First-principles data

compound  symmetry  case  theory  remark  result  measured
K2Ni3PdF12  No. 166  -  r2SCAN+U  -  calculated minimum direct band gap 0.95 eV  -
WOF3  No. 12  -  HSE  -  calculated minimum direct band gap 0.72 eV  -
Tl2PbCr2O8  No. 166  -  HSE  -  calculated minimum direct band gap 3.32 eV; calculated E_g^SOC 2.91 eV; calculated minimum direct band gap with spin-orbit coupling 3.10 eV  -
olivine MgNiSiO4  -  -  HSE  -  calculated minimum direct band gap 5.34 eV  -
Ag8GeS6  No. 33  geometry optimized with r2SCAN  PBE0  -  calculated minimum direct band gap 2.20 eV  band gap 1.4 eV (single crystal)
SmCrS3  No. 62  -  HSE  4f levels left out  calculated minimum direct band gap 1.06 eV  -
KTl8SbTe6  No. 87  -  HSE  -  calculated minimum direct band gap 1.11 eV  -
SrSe2  I4/mcm  -  HSE  -  calculated minimum direct band gap 2.49 eV; calculated E_g^SOC 1.48 eV  -
Nb2Te9  No. 2  -  HSE  -  calculated minimum direct band gap 1.02 eV  -
CsTeSe3  P21/c  -  HSE  -  calculated minimum direct band gap 1.62 eV; calculated E_g^SOC 1.27 eV  -
WO3  P21/c  -  HSEsol  -  calculated minimum direct band gap 3.16 eV; density 7.01 g/cm^3; energy relative to competing phases 6 meV per atom  WO3 (monoclinic, P21/c): band gap 2.8 eV; WO3 (triclinic, P-1): density 7.16 g/cm³
La2ZnSe4  P21/m  -  r2SCAN+rVV10  -  calculated minimum direct band gap 0.87 eV  -
SrMgO2  No. 62  -  HSE  -  calculated minimum direct band gap 5.25 eV; calculated E_g^SOC 5.25 eV  -
CaTa2O6  No. 62  -  HSE  -  calculated minimum direct band gap 5.15 eV; calculated E_g^SOC 5.12 eV; calculated minimum direct band gap with spin-orbit coupling 5.12 eV  CaTa2O6 (phase not stated): band gap 4.0 eV
Cd3Zn17O20  Pm  -  HSE  -  calculated minimum direct band gap 2.18 eV; density 5.87 g/cm^3; energy relative to competing phases 10 meV per atom  -
Na3GdI2Br4  No. 5  -  HSE  -  calculated minimum direct band gap 4.37 eV  -
K2SrF6  No. 2  -  HSE  -  calculated minimum direct band gap 3.37 eV; calculated E_g^SOC 3.34 eV  -
Ba3BiC3H3TeIF6  P3  -  HSE  -  calculated minimum direct band gap 1.46 eV  -
BaCaCdBi2  Cmc21  -  HSE  -  calculated minimum direct band gap 0.53 eV; calculated E_g^SOC 0.00 eV  -
B4P2Br4  No. 14  -  r2SCAN+rVV10  -  calculated minimum direct band gap 3.60 eV  -
CsKHgS2  No. 67  -  HSE  -  calculated minimum direct band gap 3.23 eV; calculated E_g^SOC 3.22 eV; calculated minimum direct band gap with spin-orbit coupling 3.22 eV  -
C23H40N2O5  No. 1  -  HSE  -  calculated minimum direct band gap 4.94 eV; calculated E_g^SOC 4.94 eV  -
NbS2I2  No. 12  -  HSE  -  calculated minimum direct band gap 2.31 eV; calculated E_g^SOC 2.16 eV  -
BaCuF4  No. 36  -  r²SCAN  -  calculated minimum direct band gap 1.28 eV  -